Simulation summary

r²SCAN predicts that V4GaC2As in P-6m2 has an interband ε2 (3 eV) of 14 and an interband ε2 (5 eV) of 14.